DFT results

Ga5C (Aem2); r²SCAN; volume of the unit cell 2529 Å³; number of formula units Z 24; volume per atom 17.56 Å³
Zn2Mo3O8 (P6_3mc); r²SCAN; unit cell volume 285.5 Å³; number of formula units Z 2; volume per atom 10.98 Å³
HfTiAu (P4/nmm); MACE-MPA-0 (machine-learned potential); unit cell volume 112.6 Å³; number of atoms in the cell 6
Cs2GeF6 (P63mc); GGA-PBE; unit-cell volume 370.6 Å³; number of formula units Z 2; volume per atom 20.59 Å³
In3AlSb4 (Pmm2); HSE; volume of the conventional unit cell 268.0 Å³; number of formula units Z 1; volume per atom 33.50 Å³
cubic cesium antimonide; r²SCAN; unit cell volume (Z = 4) 787.0 Å³
CsNaSn2O3 (C2); r²SCAN; unit-cell volume 686.8 Å³; number of atoms in the cell 28
Ba2YCo4O8 (Cmmm); GGA-PBE; cell volume V (Z = 2) 402.2 Å³; volume per atom 13.41 Å³